Hf3TeS5 [P3m1] | DFT-r2SCAN | unit-cell volume (18 atoms): 448.4 Å³
LiFeAs [P4/nmm] | DFT-r2SCAN | volume of the conventional unit cell (6 atoms): 94.44 Å³
RbVCrO6 [Imma] | DFT (LDA) | unit-cell volume: 451.7 Å³ | number of formula units Z: 4
Lu3ScTe3O4 [Amm2] | DFT-PBEsol | volume of the unit cell: 406.8 Å³ | number of formula units Z: 2 | volume per atom: 18.49 Å³
VO(OH)2 [C2/c] | r2SCAN+rVV10 | unit cell volume: 199.4 Å³ | number of atoms in the cell: 24
SrThN2 [R-3m] | DFT-r2SCAN | unit cell volume (hexagonal axes, Z = 3): 219.5 Å³
Cd3Sn3Se2Te4 [C2/m] | DFT-r2SCAN | cell volume: 686.5 Å³ | number of formula units Z: 2 | volume per atom: 28.60 Å³
LaVSi [P4/nmm] | DFT-r2SCAN | unit cell volume: 130.9 Å³ | number of formula units Z: 2
Cs2Be2Br5Cl [Cm] | DFT-PBEsol | cell volume V: 643.1 Å³ | number of formula units Z: 2
γ′-trinickel aluminide | r2SCANh | cell volume V (4 atoms): 43.60 Å³
Nb3Sb [Pm-3n] | PET-OMat-S (machine-learned potential) | unit-cell volume (8 atoms): 150.5 Å³ | volume per atom: 18.81 Å³
ordered Cd0.8Hg0.2S0.8Te0.2 [Cm] | Stillinger-Weber (force field) | unit cell volume (20 atoms): 529.1 Å³
CoCu2Al3 [Fmm2] | SevenNet-l3i5 (machine-learned potential) | cell volume V: 322.4 Å³ | number of atoms in the cell: 24
magnesium wolframate [F-43m] | rev-vdW-DF2 | unit cell volume: 638.4 Å³ | number of atoms in the cell: 24
hexagonal close-packed elemental ruthenium | DFT-PBE | unit cell volume: 27.62 Å³ | number of atoms in the cell: 2
Cr8NiPd [Cmmm] | MACE-MPA-0 (machine-learned potential) | cell volume V (20 atoms): 242.3 Å³
NaLiSe [F-43m] | rSCAN | unit cell volume (12 atoms): 269.6 Å³
LiNb13O33 [C2/m] | DFT-r2SCAN | volume of the unit cell (94 atoms): 1323 Å³ | volume per atom: 14.07 Å³
LiZnMn2Se4 [I-4] | DFT-PBE | unit cell volume: 381.0 Å³ | number of atoms in the cell: 16
Rb3WS4 [I-43m] | MS-B86bl | cell volume: 565.7 Å³ | number of atoms in the cell: 16 | volume per atom: 35.36 Å³
Hf4TaVNb2N8 [Fmm2] | MACE-MPA-0 (machine-learned potential) | volume of the unit cell: 705.5 Å³ | number of atoms in the cell: 64
Sc4P3S [Cmmm] | DFT-HSE06 | volume of the unit cell (16 atoms): 293.6 Å³
SiGe [P-6m2] | Tersoff (force field) | unit cell volume: 85.12 Å³ | number of formula units Z: 2
Co3OsIr2 [Amm2] | DFT-r2SCAN | conventional cell volume: 150.4 Å³ | number of formula units Z: 2